Computed values

We ran PBEsol on tetragonal V2NiH6 in I4/mmm and found that its net moment per formula unit is 0.00 μB.